1. cubic In3Ga5O12 (space group #230): DFT-HSE06 unit cell volume 1774 Å³, number of formula units Z 8, volume per atom 11.09 Å³